Computed values

Hole transport in 2H-MoTe₂ (P6₃/mmc) was studied in PBEsol on HSE06 bands+SOC, where its m*_DOS (all valleys, 300 K) equals 1.9 m₀, its effective density of states N_eff at 300 K equals 6.3 ×10¹⁹ per cm³, its calculated Seebeck coefficient S at 300 K and 1 × 10¹⁸ cm⁻³ equals 520 μV/K, its calculated maximum power factor S²σ at T = 300 K equals 28 μW/(cm K²), its ε∞ equals 14.4 and its low-frequency dielectric constant ε(0) equals 15.6.